Crystal, Space group, Theory, Remark, Result
Li14Rh3Be2H11, I4mm, DFT-r2SCAN, the magnetic order is undecided, total magnetic moment per formula unit 0.14 Bohr magnetons
Na3LaH2O2, R-3m, DFT-r2SCAN, -, total moment μ_tot 0.00 μB per formula unit
SrMnCoP2, P4/nmm, DFT-r2SCAN, the magnetic order is undecided, magnetic moment 0.63 μB/formula unit
BaRu(SO4)2, P-3, DFT-HSE06, -, net moment 0.00 μB/formula unit
Mo2ReB3, Cmcm, DFT-PBE, -, magnetic moment 0.00 μB per formula unit
sodium tricyanomethanide, R-3c, DFT-r2SCAN, -, magnetic moment 0.00 μB/formula unit
Li2Mg2In, R3m, DFT-PBEsol, -, total magnetic moment per formula unit 0.00 μB
Ca8Ni3Au5, Cmm2, DFT-r2SCAN, -, magnetic moment per formula unit 0.00 μB
ZnScNb2N5, P4/mmm, DFT-r2SCAN, -, total moment μ_tot 0.00 μB per formula unit
ScSn2Bi3, Cm, r²SCAN+rVV10, -, total magnetic moment per formula unit 0.00 μB
molybdenum(III) oxide, R-3c, DFT-r2SCAN, -, total moment μ_tot 0.00 μB per formula unit
Fe2Ir, I4_1/amd, DFT-r2SCAN, -, magnetic moment 0.00 μB per formula unit